Simulation summary

r2SCAN and HSE06 gives Cr₄NiZnS₈ in No. 216 an elastic constant C11 of 112 GPa, an elastic constant C12 of 83.0 GPa and an elastic constant C44 of 44.3 GPa.
r2SCAN+rVV10 gives C13H13ClN4O in P-1 an elastic constant C45 of -0.4 GPa, an elastic constant C46 of -0.3 GPa and an elastic constant C56 of -2.7 GPa.
r²SCAN gives LaCoN3 in C2/m an elastic constant C46 of -3.1 GPa.
r²SCAN gives ZnLaGe in No. 194 an elastic constant C11 of 172 GPa, an elastic constant C12 of 43.2 GPa, an elastic constant C13 of 38.3 GPa, an elastic constant C33 of 123 GPa and an elastic constant C44 of 56.8 GPa.
r²SCAN gives Ta2Co3Ni3 in Pmmm an elastic constant C44 of 163 GPa, an elastic constant C55 of 163 GPa and an elastic constant C66 of 153 GPa.
r²SCAN predicts that Ga₂Fe₅Mn₅ in No. 12 has an elastic constant C11 of 159 GPa, an elastic constant C12 of 98.7 GPa, an elastic constant C13 of 95.9 GPa, an elastic constant C22 of 168 GPa, an elastic constant C23 of 109 GPa and an elastic constant C33 of 134 GPa.
r²SCAN gives CoScP in No. 62 an elastic constant C44 of 128 GPa, an elastic constant C55 of 106 GPa and an elastic constant C66 of 109 GPa.
r2SCAN+rVV10 predicts that SnCdCs₂Te₄ in No. 121 has an elastic constant C11 of 31.8 GPa, an elastic constant C12 of 11.3 GPa, an elastic constant C13 of 9.3 GPa, an elastic constant C33 of 50.1 GPa, an elastic constant C44 of 10.5 GPa and an elastic constant C66 of 7.3 GPa.
r²SCAN predicts that ordered Ca₄As₀.₅P₂.₅ in No. 82 has an elastic constant C11 of 102 GPa, an elastic constant C12 of 26.7 GPa, an elastic constant C13 of 25.7 GPa, an elastic constant C33 of 107 GPa, an elastic constant C44 of 22.8 GPa and an elastic constant C66 of 19.7 GPa.
r²SCAN predicts that CuSc₃Se in No. 63 has an elastic constant C11 of 121 GPa, an elastic constant C12 of 63.1 GPa, an elastic constant C13 of 48.5 GPa, an elastic constant C22 of 93.2 GPa, an elastic constant C23 of 67.3 GPa and an elastic constant C33 of 129 GPa.
r²SCAN gives Ni₃Mg in No. 166 an elastic constant C11 of 245 GPa, an elastic constant C12 of 99.8 GPa, an elastic constant C13 of 87.7 GPa, an elastic constant C33 of 274 GPa, an elastic constant C44 of 58.2 GPa and an elastic constant C14 of 10.7 GPa.
r²SCAN gives Zr₂Se in No. 194 an elastic constant C11 of 154 GPa, an elastic constant C12 of 79.9 GPa, an elastic constant C13 of 79.9 GPa, an elastic constant C33 of 240 GPa and an elastic constant C44 of 79.5 GPa.
r²SCAN predicts that MoCsF₇ in No. 205 has an elastic constant C11 of 21.3 GPa, an elastic constant C12 of 13.3 GPa and an elastic constant C44 of 9.6 GPa.
r²SCAN predicts that PdNiAs in No. 189 has an elastic constant C11 of 213 GPa, an elastic constant C12 of 138 GPa, an elastic constant C13 of 144 GPa, an elastic constant C33 of 209 GPa and an elastic constant C44 of 16.7 GPa.
r²SCAN gives IrRhCoFe in No. 47 an elastic constant C11 of 306 GPa, an elastic constant C12 of 222 GPa, an elastic constant C13 of 221 GPa, an elastic constant C22 of 330 GPa, an elastic constant C23 of 137 GPa and an elastic constant C33 of 325 GPa.
r²SCAN gives MoCsO₂F₃ in No. 74 an elastic constant C44 of 3.4 GPa, an elastic constant C55 of 14.1 GPa and an elastic constant C66 of 7.2 GPa.
r²SCAN gives Y2NiAs in Amm2 an elastic constant C11 of 151 GPa, an elastic constant C12 of 66.9 GPa, an elastic constant C13 of 61.7 GPa, an elastic constant C22 of 157 GPa, an elastic constant C23 of 51.1 GPa and an elastic constant C33 of 150 GPa.
r²SCAN predicts that LaAuC₂O₆ in No. 15 has an elastic constant C46 of -0.5 GPa.
r²SCAN predicts that Ru₂Mg₃La₃ in No. 12 has an elastic constant C11 of 57.0 GPa, an elastic constant C12 of 35.1 GPa, an elastic constant C13 of 31.7 GPa, an elastic constant C22 of 73.7 GPa, an elastic constant C23 of 21.7 GPa and an elastic constant C33 of 103 GPa.
r2SCAN+rVV10 and r2SCAN gives orthorhombic SiP in No. 36 an elastic constant C11 of 171 GPa, an elastic constant C12 of 24.6 GPa, an elastic constant C13 of 9.7 GPa, an elastic constant C22 of 130 GPa, an elastic constant C23 of 15.0 GPa and an elastic constant C33 of 26.0 GPa.
r²SCAN predicts that Er5S7 in C2/m has an elastic constant C11 of 141 GPa, an elastic constant C12 of 57.6 GPa, an elastic constant C13 of 61.7 GPa, an elastic constant C22 of 168 GPa, an elastic constant C23 of 47.1 GPa and an elastic constant C33 of 144 GPa.
r2SCAN+rVV10 predicts that La₃Ge₃Cl₂ in No. 12 has an elastic constant C46 of -3.4 GPa.
r²SCAN predicts that Ga₂Sr₃Si₄ in No. 12 has an elastic constant C46 of -4.8 GPa.
r²SCAN gives La2Rh4AsP3 in P-4m2 an elastic constant C11 of 207 GPa, an elastic constant C12 of 89.8 GPa, an elastic constant C13 of 131 GPa, an elastic constant C33 of 239 GPa, an elastic constant C44 of 81.8 GPa and an elastic constant C66 of 43.0 GPa.